First-principles data

r²SCAN + spin-orbit coupling run on Ag1 Nb1 Rb2 S4 (Fddd), holes finished: S (900 K, doping 1e+18 cm⁻³) = 782 μV/K, S (900 K, doping 1e+19 cm⁻³) = 584 μV/K, S (900 K, doping 1e+20 cm⁻³) = 386 μV/K, S (900 K, doping 1e+21 cm⁻³) = 193 μV/K
r²SCAN + spin-orbit coupling run on skutterudite IrP₃ (Im-3), holes (remark: The undoped crystal's own electrons and holes change the coefficient by 10 μV/K or more up to 10¹⁸ per cm³ at 600 K and up to 10¹⁹ at 900 K, and the second set's often at heavier doping and lower temperature too. Those values hang on the gap, and on giving electrons and holes the same relaxation time. r2SCAN usually makes a gap too narrow. HSE06 gives these bands a gap of 0.78 eV) finished: S (900 K, doping 1e+18 cm⁻³) = 136 μV/K, S (900 K, doping 1e+19 cm⁻³) = 161 μV/K, S (900 K, doping 1e+20 cm⁻³) = 80 μV/K